Computed values

crystal & functional & unit-cell volume (Z = 1) [Å³] \\
\hline
tetragonal perovskite TiBaO3 & HSE06 & 64.50 \\